First-principles data

According to DFT-r2SCAN, monoclinic La2Cu2Au (No. 12) has a states at the Fermi level per eV per atom of its element (La 5d) of 1.20, a states at the Fermi level per eV per atom of its element (La 4f) of 0.12, a states at the Fermi level per eV per atom of its element (Cu 3d) of 0.072 and a states at the Fermi level per eV per atom of its element (Au 5d) of 0.062.
According to DFT-r2SCAN, cubic GdP (gadolinium phosphide) (No. 225) has a states at the Fermi level per eV per atom of its element (Gd 5d) of 0.064, a states at the Fermi level per eV per atom of its element (Gd 4f) of 0.010 and a states at the Fermi level per eV per atom of its element (P 3p) of 0.073.
According to DFT-r2SCAN, tetragonal YMg2Sn (No. 123) has a states at the Fermi level per eV per atom of its element (Y 4d) of 0.75, a states at the Fermi level per eV per atom of its element (Sn 5s) of 0.002 and a states at the Fermi level per eV per atom of its element (Sn 5p) of 0.16.
At the DFT-r2SCAN level, tetragonal Sc2MgZn2 (No. 127) shows a states at the Fermi level per eV per atom of its element (Sc 3d) of 1.04 and a states at the Fermi level per eV per atom of its element (Zn 3d) of 0.014.
According to DFT-r2SCAN, Na4TlCe3S8 (R-3m) has a states at the Fermi level per eV per atom of its element (Tl 6s) of 0.68, a states at the Fermi level per eV per atom of its element (Tl 6p) of 0.013, a states at the Fermi level per eV per atom of its element (Ce 5d) of 0.083, a states at the Fermi level per eV per atom of its element (Ce 4f) of 4.58 and a states at the Fermi level per eV per atom of its element (S 3p) of 0.11.
According to DFT-r2SCAN, orthorhombic Y3Zn (No. 63) has a states at the Fermi level per eV per atom of its element (Y 4d) of 0.83 and a states at the Fermi level per eV per atom of its element (Zn 3d) of 0.011.
At the DFT-r2SCAN level, hexagonal Ho5Zr3Ni16As12 (No. 189) shows a states at the Fermi level per eV per atom of its element (Ho 5d) of 0.30, a states at the Fermi level per eV per atom of its element (Zr 4d) of 0.68, a states at the Fermi level per eV per atom of its element (Ni 3d) of 0.64, a states at the Fermi level per eV per atom of its element (As 4s) of 0.013 and a states at the Fermi level per eV per atom of its element (As 4p) of 0.26.
At the r2SCAN+rVV10 level, tetragonal Sr8Bi5Te (No. 82) shows a states at the Fermi level per eV per atom of its element (Sr 4d) of 0.22, a states at the Fermi level per eV per atom of its element (Bi 6s) of 0.004, a states at the Fermi level per eV per atom of its element (Bi 6p) of 1.01, a states at the Fermi level per eV per atom of its element (Te 5s) of 0.004 and a states at the Fermi level per eV per atom of its element (Te 5p) of 0.099.
At the DFT-r2SCAN level, Zr3Ni2Cu4 (P-62m) shows a states at the Fermi level per eV per atom of its element (Zr 4d) of 0.92, a states at the Fermi level per eV per atom of its element (Ni 3d) of 0.27 and a states at the Fermi level per eV per atom of its element (Cu 3d) of 0.087.
According to DFT-r2SCAN, monoclinic La3YS4 (No. 12) has a states at the Fermi level per eV per atom of its element (La 5d) of 0.81, a states at the Fermi level per eV per atom of its element (La 4f) of 0.20, a states at the Fermi level per eV per atom of its element (Y 4d) of 0.67 and a states at the Fermi level per eV per atom of its element (S 3p) of 0.064.
At the DFT-r2SCAN level, orthorhombic Cr5Pt3 (No. 65) shows a states at the Fermi level per eV per atom of its element (Cr 3d) of 0.50 and a states at the Fermi level per eV per atom of its element (Pt 5d) of 0.24.
According to DFT-r2SCAN, monoclinic Ni2CuZn (No. 8) has a states at the Fermi level per eV per atom of its element (Ni 3d) of 0.91, a states at the Fermi level per eV per atom of its element (Cu 3d) of 0.15 and a states at the Fermi level per eV per atom of its element (Zn 3d) of 0.010.